Computed values

With PBEsol, we obtain for La2Ag3Ga (Cm) a cell volume V of 274.7 Å³ and a number of atoms in the cell of 12.
Calculations on W3Ta5La4CsO28 (P1, triclinic) with r2SCAN yield a cell volume V of 728.6 Å³ and a number of atoms in the cell of 41.
With HSE06, we obtain for SnSi6C7 (Imm2, orthorhombic) a conventional cell volume (Z = 2) of 306.4 Å³.
With r2SCAN+rVV10, we obtain for Na(CH4ON2)Cl·H2O (C2, monoclinic) a cell volume (52 atoms) of 555.9 Å³ and a volume per atom of 10.69 Å³.
With HSE06, we obtain for AlSc2N3 (C2/m, monoclinic) a unit-cell volume (Z = 4) of 247.3 Å³.
With r2SCAN+U, we obtain for PuMgO4 (P21/c, monoclinic) a volume of the conventional unit cell of 154.4 Å³ and a number of atoms in the cell of 12.
Calculations on MgCuIn (F-43m) with PET-OMAD-S (machine-learned potential) yield a volume of the unit cell of 237.2 Å³, a number of atoms in the cell of 12 and a volume per atom of 19.77 Å³.
Calculations on zinc-blende AlAs (F-43m, cubic) with LDA yield a unit cell volume of 181.1 Å³ and a number of formula units Z of 4.
Calculations on KPtGe2 (Cmcm) with r2SCAN yield a unit-cell volume of 373.6 Å³, a number of atoms in the cell of 16 and a volume per atom of 23.35 Å³.
With HSE06, we obtain for NpZn3 (Pm-3m) (remark: not the ground state) a unit cell volume of 79.14 Å³ and a number of formula units Z of 1.
Calculations on HgAgCs2Br5 (Cmc21, orthorhombic) with r2SCAN+rVV10 yield a unit-cell volume (Z = 4) of 1294 Å³ and a volume per atom of 35.94 Å³.
With PBEsol, we obtain for TaZr2C3 (I4/mmm, tetragonal) a unit-cell volume (Z = 2) of 144.7 Å³.
With LDA, we obtain for 9R Li (R-3m, rhombohedral) a conventional cell volume (hexagonal axes) of 169.7 Å³, a number of atoms in the cell of 9 and a volume per atom of 18.85 Å³.
With GFN1-xTB (tight binding), we obtain for WNbS3Se (P3m1, trigonal) a unit cell volume (Z = 1) of 102.7 Å³.
Calculations on ordered MgCu2Si0.5Ge0.5S3Se (Cm, monoclinic) with r2SCAN yield a unit-cell volume of 629.1 Å³, a number of atoms in the cell of 32 and a volume per atom of 19.66 Å³.
With r2SCAN+rVV10, we obtain for FeSr2H5F (I4mm, tetragonal) a volume of the unit cell of 201.2 Å³ and a number of formula units Z of 2.